Computed values

Stillinger-Weber (force field) gives HgCdZn<sub>2</sub>S<sub>3</sub>Se (Pm, #6) a unit cell volume of 185.0 Å³ and a number of formula units Z of 1.
vdW-DF-cx predicts that Bi2OSe2 (P4/nmm) has a unit cell volume (Z = 2) of 238.0 Å³.
r²SCAN+rVV10 predicts that LaSr<sub>4</sub>SbTe<sub>2</sub>Se<sub>2</sub> (R3m, #160) has a unit cell volume (hexagonal axes, Z = 3) of 1021 Å³ and a volume per atom of 34.05 Å³.
r2SCAN predicts that NaOCN (R3m) has a unit cell volume (hexagonal axes, Z = 3) of 165.7 Å³ and a volume per atom of 13.81 Å³.
r2SCAN gives Pt<sub>4</sub>Mg<sub>5</sub>Pr (Amm2, #38) a unit cell volume (20 atoms) of 388.0 Å³.
MACE-MPA-0 (machine-learned potential) predicts that In<sub>5</sub>PAs<sub>4</sub> (I-4m2, #119) has a unit cell volume of 581.1 Å³ and a number of atoms in the cell of 20.
optPBE-vdW predicts that InMg<sub>2</sub> (Immm, #71) has a unit cell volume of 140.0 Å³ and a number of atoms in the cell of 6.
PET-OMat-S (machine-learned potential) gives AlBiS<sub>3</sub> (R3c, #161) a unit cell volume (hexagonal axes) of 654.8 Å³ and a number of atoms in the cell of 30.